Computed values

Y2PdGe3 (Fmmm, No. 69); r2SCAN meta-GGA; energy above hull: 2 meV/atom; cohesive energy: 4.88 eV/atom; states at Fermi level: 0.44 per eV per atom; unenhanced Sommerfeld coefficient: 6.18 mJ/(mol K²); density: 6.73 g/cm³
Ba2SrPt7B2 (R-3m, No. 166); r2SCAN meta-GGA; energy above hull: 0.0 meV/atom; cohesive energy: 5.65 eV/atom; states at Fermi level: 0.18 per eV per atom; unenhanced Sommerfeld coefficient: 5.2 mJ/(mol K²); density: 13.34 g/cm³; formation energy with spin-orbit coupling: -0.780 eV/atom
Ba2SrAl2Sn2 (Immm); r2SCAN meta-GGA; energy above hull: 19 meV/atom; cohesive energy: 3.41 eV/atom; states at Fermi level: 0.31 per eV per atom; unenhanced Sommerfeld coefficient: 5.18 mJ/(mol K²); density: 4.46 g/cm³; formation energy with spin-orbit coupling: -0.619 eV/atom
ScTiPd4Al2 (P4/mmm); r2SCAN meta-GGA; energy above hull: 0.0 meV/atom; cohesive energy: 4.92 eV/atom; states at Fermi level: 0.53 per eV per atom; unenhanced Sommerfeld coefficient: 10.00 mJ/(mol K²); density: 7.69 g/cm³
GdCu6 (Pnma, No. 62); r2SCAN meta-GGA; energy above hull: 15 meV/atom; cohesive energy: 4.04 eV/atom; states at Fermi level: 0.39 per eV per atom; unenhanced Sommerfeld coefficient: 6.37 mJ/(mol K²); density: 9.06 g/cm³
Ce2U3O10 (P-1, No. 2); r²SCAN+U; energy above hull: 6 meV/atom; states at Fermi level: 0.43 per eV per atom; unenhanced Sommerfeld coefficient: 15.3 mJ/(mol K²); density: 9.37 g/cm³; states at Fermi level with spin-orbit coupling: 0.47 per eV per atom
ZrV2Te6 (C2/m, No. 12); r²SCAN+rVV10; energy above hull: 90 meV/atom; cohesive energy: 4.06 eV/atom; states at Fermi level: 0.51 per eV per atom; unenhanced Sommerfeld coefficient: 10.80 mJ/(mol K²); density: 6.42 g/cm³; formation energy with spin-orbit coupling: -0.627 eV/atom
FeAsS (Pmn2_1, No. 31); r2SCAN meta-GGA; energy above hull: 17 meV/atom; cohesive energy: 3.85 eV/atom; states at Fermi level: 0.09 per eV per atom; unenhanced Sommerfeld coefficient: 0.63 mJ/(mol K²); density: 6.14 g/cm³; vs experimental value: FeAsS (arsenopyrite, P21/c): density 6.1 g/cm³ (298 K)